Calculated properties

Q: What does r2SCAN+rVV10 give for PtSrSb [P-6m2]?
A: The total solar absorptance of an opaque surface is 51 %, the hyperbolic spectral bandwidth Δ(ħω) is 0.00 eV and the average interband ε₂ between 800 and 2500 nm is 9.1.

Q: What does r2SCAN+rVV10 give for AsSe (arsenic monoselenide) [P-3m1]?
A: The total solar absorptance of an opaque surface is 42 %, the visible light transmission (VLT) through a 10 nm film is 9 %, the hyperbolic spectral bandwidth Δ(ħω) is 0.00 eV and the average interband ε₂ between 800 and 2500 nm is 17.

Task: estimate the r2SCAN+rVV10 result for LaAsSe [P2₁/m].
Answer: total solar absorptance of an opaque surface 63 %, visible light transmission (VLT) through a 10 nm film 42 %, hyperbolic spectral bandwidth Δ(ħω) 0.00 eV and average interband ε₂ between 800 and 2500 nm 7.8

Q: What does r²SCAN give for Al₂SrSi₂ [P6₃/mmc]?
A: The total solar absorptance of an opaque surface is 58 %, the visible light transmission (VLT) through a 10 nm film is 29 %, the hyperbolic spectral bandwidth Δ(ħω) is 0.00 eV and the average interband ε₂ between 800 and 2500 nm is 3.7.